Simulation summary

compound	symmetry	method	result
Cr₃B₄	#71	PBEsol	volume of the conventional unit cell (Z = 2) 108.9 Å³
ordered Zr₀.₅Ti₀.₅O₂	#119	r2SCAN+rVV10	volume of the conventional unit cell 154.1 Å³; number of atoms in the cell 12; volume per atom 12.84 Å³
YSn₂TaN₄	#164	r2SCAN+rVV10	volume of the conventional unit cell 242.7 Å³; number of formula units Z 2
FeCo₁₀B₃	#225	r2SCAN	volume of the conventional unit cell (Z = 8) 1107 Å³
YBC	#63	PBEsol	volume of the conventional unit cell (Z = 4) 150.7 Å³; volume per atom 12.56 Å³
Co₃Ga₂Ge	#65	MACE-MPA-0 (machine-learned potential)	volume of the conventional unit cell (Z = 2) 142.8 Å³; volume per atom 11.90 Å³
TiTaNbN₃	#44	PBEsol	volume of the conventional unit cell 121.5 Å³; number of atoms in the cell 12
Ga₃B₂Sb₅	#119	PET-OMat-S (machine-learned potential)	volume of the conventional unit cell 497.9 Å³; number of atoms in the cell 20; volume per atom 24.89 Å³
Bi₅Te₆	#8	r2SCAN+rVV10	volume of the conventional unit cell (44 atoms) 1771 Å³
FeGeOSe	#29	r2SCAN+rVV10	volume of the conventional unit cell (16 atoms) 291.8 Å³
Pd₂In	#12	PET-OMAD-S (machine-learned potential)	volume of the conventional unit cell (12 atoms) 193.9 Å³
L12 NbZn₃	-	SevenNet-l3i5 (machine-learned potential)	volume of the conventional unit cell (Z = 1) 61.56 Å³; volume per atom 15.39 Å³
SbBiTeSe₂	#8	SCAN+rVV10	volume of the conventional unit cell 604.0 Å³; number of atoms in the cell 20
In₃Ga₂N₄As	#119	PET-OMat-S (machine-learned potential)	volume of the conventional unit cell 325.8 Å³; number of atoms in the cell 20; volume per atom 16.29 Å³
Rb2K2OBr2	I4/mmm	MACE-MPA-0 (machine-learned potential)	volume of the conventional unit cell (14 atoms) 482.1 Å³
RaPt₅Si₁₂	#12	r2SCAN	volume of the conventional unit cell (72 atoms) 1234 Å³
Li4BeO3	P-1	r2SCAN	volume of the conventional unit cell (16 atoms) 132.0 Å³; volume per atom 8.250 Å³
Hf₃Ti₉Ga₄N₂	#69	PET-OMAD-S (machine-learned potential)	volume of the conventional unit cell 1101 Å³; number of formula units Z 4
FeGaO3	Cm	r2SCAN+U	volume of the conventional unit cell (Z = 4) 216.8 Å³
Td-tantalum iridium tetratelluride	-	PET-MAD-S 1.6+D3(BJ) (machine-learned potential)	volume of the conventional unit cell (Z = 4) 633.4 Å³; volume per atom 26.39 Å³
niobium(IV) oxide	#139	r2SCANh	volume of the conventional unit cell (Z = 12) 479.5 Å³; volume per atom 13.32 Å³
ordered ZnS₀.₂₅Se₀.₇₅	#38	Stillinger-Weber (force field)	volume of the conventional unit cell (16 atoms) 353.1 Å³; volume per atom 22.07 Å³
PtSnF₇	#15	r2SCAN+rVV10	volume of the conventional unit cell 864.7 Å³; number of formula units Z 8; volume per atom 12.01 Å³
Ni2Al	Cmc21	r2SCAN-L	volume of the conventional unit cell 141.5 Å³; number of atoms in the cell 12
ZrVAg	#129	r2SCAN	volume of the conventional unit cell (Z = 2) 106.9 Å³
Rb₂AmTa₂O₇	#139	r2SCAN	volume of the conventional unit cell (24 atoms) 361.4 Å³; volume per atom 15.06 Å³
CoPd₃Ni₂Si₃	#156	PBEsol	volume of the conventional unit cell (Z = 1) 123.9 Å³
IrCuGa2	Cmme	r2SCAN	volume of the conventional unit cell (Z = 4) 217.3 Å³
Ga₂AlNAs₂	#119	TPSS	volume of the conventional unit cell (Z = 2) 224.9 Å³
TaNbV2O6	R3	PBEsol	volume of the conventional unit cell (hexagonal axes, 30 atoms) 317.5 Å³
AgSeO₄	#2	r2SCAN	volume of the conventional unit cell (12 atoms) 183.2 Å³
Bi₂S₂Te	#139	SCAN+rVV10	volume of the conventional unit cell (10 atoms) 274.2 Å³; volume per atom 27.42 Å³